Simulation summary

PBEsol+DMFT predicts that hexagonal cobalt iridium germanide (CoIr3Ge2) (P-6m2) has a Sommerfeld parameter γ of 11.808 mJ/(mol K²).
r2SCAN+DMFT at 600 K with a fixed double counting predicts that Fe3Al2Si (P-3m1) has a magnetic-ion PDOS normalized to the total DOS at the poorer DMFT gap edge (0 when the gap is absent or determined by a wide band) of 0.00 % and an electronic heat capacity coefficient by DMFT of 19.8 mJ/(mol K²).
r²SCAN predicts that rhombohedral RbBe2(BO3)F2 (R32) has a constant-volume heat capacity (Cv, 50 K) of 32.4 J/(mol K), a constant-volume heat capacity (Cv, 100 K) of 63.0 J/(mol K), a constant-volume heat capacity (Cv, 200 K) of 107.1 J/(mol K), a constant-volume heat capacity (Cv, 298 K) of 139.5 J/(mol K), a constant-volume heat capacity (Cv, 600 K) of 189.9 J/(mol K) and a constant-volume heat capacity (Cv, 1000 K) of 209.7 J/(mol K).
PBEsol+DMFT gives ScCo2Ag (P4/mmm) a Sommerfeld parameter γ of 52.56 mJ/(mol K²).
r2SCAN, harmonic, at constant volume gives cubic Be32OSe31 (P-43m) (element: O) a constant-volume heat capacity at 298 K (r2SCAN, harmonic approximation) of 1261 J/(mol K).
r²SCAN gives orthorhombic intermetallic ScNi6Cu6 (Immm) an E_hull of 63 meV/atom, an E_coh per atom of 4.32 eV atom⁻¹, a DOS at E_F of 0.60 per eV per atom, a Sommerfeld parameter γ from the bare DOS at E_F of 18.3 mJ/(mol K²) and a volumetric mass density of 8.37 g/cc.
r²SCAN predicts that NiIn with Au on 6 of 12 Ni sites and Zn on 5 of 12 In sites (remark: it fails the test of stability) has a ΔV/V on formation from the elements of 2.69 %, an energy of formation ΔE_f of -0.187 eV/atom and a signed distance to the convex hull of competing phases (negative if stable) of 0.063 eV/atom.
r²SCAN gives tetragonal LaCuOS (P4/nmm) a mean linear expansion coefficient α at 300 K of 16.11 10⁻⁶/K, a thermodynamic Grüneisen parameter γ_th at 300 K of 1.944, a heat capacity at 300 K under constant pressure of 92.32 J/(mol K) and an entropy at 298.15 K of 126.28 J/(mol K).
r2SCAN+rVV10 gives monoclinic MnTeSe4 (C2/m) an E_hull of 52 meV/atom, an E_coh per atom of 3.09 eV atom⁻¹, a DOS at E_F of 0.23 per eV per atom, a Sommerfeld parameter γ from the bare DOS at E_F of 3.24 mJ/(mol K²), a volumetric mass density of 5.64 g/cc and a formation energy E_f calculated with spin–orbit coupling (SOC) of -0.292 eV atom⁻¹.
r²SCAN gives tetragonal silver copper gallium sulfide (AgCu2GaS4) (I-42m) an E_hull of 42 meV/atom, an E_coh per atom of 3.59 eV atom⁻¹, a DOS at E_F of 0.78 per eV per atom, a Sommerfeld parameter γ from the bare DOS at E_F of 14.72 mJ/(mol K²) and a volumetric mass density of 4.67 g/cc.
r²SCAN predicts that tetragonal iron cobalt silicide (Fe3Co4Si) (I4/mmm) has an E_hull of 13 meV/atom, an E_coh per atom of 5.00 eV atom⁻¹, a DOS at E_F of 0.23 per eV per atom, a Sommerfeld parameter γ from the bare DOS at E_F of 4.24 mJ/(mol K²) and a volumetric mass density of 7.97 g/cc.
r2SCAN, harmonic gives monoclinic scandium titanium nitride (ScTi2N3) (C2/m) (element: Ti) an upper edge divided by lower edge of the lowest-frequency gap in the r2SCAN phonon spectrum (set to 1 without a gap) of 1.13, a phonon zero-point energy computed with the r2SCAN functional of 73.6 meV/atom, a r2SCAN vibrational entropy at 298 K of 88.2 J/(mol K), a titanium phonon band centre ω_av (r2SCAN) of 254 cm-1, a r²SCAN average force constant of titanium of 198 N/m and a r2SCAN rms vibrational amplitude of Ti per Cartesian direction at 0 K of 0.0391 Å.
r²SCAN gives LaEr3S6 (P21/m) a constant-volume heat capacity (Cv, 50 K) of 66 J/(mol K), a constant-volume heat capacity (Cv, 100 K) of 146 J/(mol K), a constant-volume heat capacity (Cv, 200 K) of 212 J/(mol K), a constant-volume heat capacity (Cv, 298 K) of 231 J/(mol K), a constant-volume heat capacity (Cv, 600 K) of 245 J/(mol K) and a constant-volume heat capacity (Cv, 1000 K) of 248 J/(mol K).
r²SCAN gives tetragonal lanthanum cobalt germanide (LaCoGe3) (I4mm) an E_hull of 0.0 meV/atom, an E_coh per atom of 4.63 eV atom⁻¹, a DOS at E_F of 0.35 per eV per atom, a Sommerfeld parameter γ from the bare DOS at E_F of 4.15 mJ/(mol K²) and a volumetric mass density of 7.43 g/cc. In the lab, LaCoGe3 (I4mm) shows a Sommerfeld coefficient of 4.4 mJ/(mol K²).
r²SCAN gives Sr2CuF6 (Cmce) a constant-volume heat capacity (Cv, 50 K) of 43.2 J/(mol K), a constant-volume heat capacity (Cv, 100 K) of 107.1 J/(mol K), a constant-volume heat capacity (Cv, 200 K) of 173.7 J/(mol K), a constant-volume heat capacity (Cv, 298 K) of 198.0 J/(mol K), a constant-volume heat capacity (Cv, 600 K) of 216.9 J/(mol K) and a constant-volume heat capacity (Cv, 1000 K) of 221.4 J/(mol K).
r2SCAN+rVV10 gives rhombohedral CdInSbS (R3m) an entropy of lattice vibrations at 50 K of 31.6 J/(mol K), an entropy of lattice vibrations at 100 K of 70.0 J/(mol K), an entropy of lattice vibrations at 200 K of 126.4 J/(mol K), an entropy of lattice vibrations at 298 K of 163.6 J/(mol K), an entropy of lattice vibrations at 600 K of 231.6 J/(mol K) and an entropy of lattice vibrations at 1000 K of 282.0 J/(mol K).
r²SCAN predicts that ThCr2Si2-type SrCo2Si2 (I4/mmm) has a constant-volume heat capacity (Cv, 50 K) of 19.5 J/(mol K), a constant-volume heat capacity (Cv, 100 K) of 55.0 J/(mol K), a constant-volume heat capacity (Cv, 200 K) of 94.5 J/(mol K), a constant-volume heat capacity (Cv, 298 K) of 109.0 J/(mol K), a constant-volume heat capacity (Cv, 600 K) of 120.5 J/(mol K) and a constant-volume heat capacity (Cv, 1000 K) of 123.0 J/(mol K).
r²SCAN gives tetragonal intermetallic Ca14LaMg (P4/mmm) an E_hull of 40 meV/atom, an E_coh per atom of 2.15 eV atom⁻¹, a DOS at E_F of 0.88 per eV per atom, a Sommerfeld parameter γ from the bare DOS at E_F of 33.1 mJ/(mol K²) and a volumetric mass density of 1.81 g/cc.
r²SCAN predicts that monoclinic potassium gallium oxide (K3GaO3) (C2/m) has a constant-volume heat capacity (Cv, 50 K) of 42.0 J/(mol K), a constant-volume heat capacity (Cv, 100 K) of 90.3 J/(mol K), a constant-volume heat capacity (Cv, 200 K) of 133.0 J/(mol K), a constant-volume heat capacity (Cv, 298 K) of 150.5 J/(mol K), a constant-volume heat capacity (Cv, 600 K) of 167.3 J/(mol K) and a constant-volume heat capacity (Cv, 1000 K) of 172.2 J/(mol K).
PBEsol+DMFT predicts that the (10-11) face of trigonal nickel hydride (Ni2H) (P-3m1) (9.6 Å film) has a Sommerfeld parameter γ of 31.29 mJ/(mol K²).
r2SCAN+rVV10 predicts that amorphous La21.4Hf15.5O63.1 (remark: a learned potential made the glass) has a vibrational entropy S_vib at 300 K of 2.90 k_B per atom and a zero-point vibrational energy of 56.3 meV/atom.
r²SCAN predicts that monoclinic PrSbO4 (P21/c) has an entropy of lattice vibrations at 50 K of 7.8 J/(mol K), an entropy of lattice vibrations at 100 K of 30.0 J/(mol K), an entropy of lattice vibrations at 200 K of 78.0 J/(mol K), an entropy of lattice vibrations at 298 K of 119.4 J/(mol K), an entropy of lattice vibrations at 600 K of 208.8 J/(mol K) and an entropy of lattice vibrations at 1000 K of 282.0 J/(mol K).
r²SCAN gives orthorhombic thulium cobalt carbide (TmCoC2) (Amm2) an E_hull of 0.0 meV/atom, a DOS at E_F of 0.36 per eV per atom, a Sommerfeld parameter γ from the bare DOS at E_F of 3.36 mJ/(mol K²) and a volumetric mass density of 9.16 g/cc.
r2SCAN+rVV10 gives rhombohedral magnesium gallium selenide (Mg3Ga2Se6) (R3) a constant-volume heat capacity (Cv, 50 K) of 87 J/(mol K), a constant-volume heat capacity (Cv, 100 K) of 165 J/(mol K), a constant-volume heat capacity (Cv, 200 K) of 233 J/(mol K), a constant-volume heat capacity (Cv, 298 K) of 254 J/(mol K), a constant-volume heat capacity (Cv, 600 K) of 270 J/(mol K) and a constant-volume heat capacity (Cv, 1000 K) of 273 J/(mol K).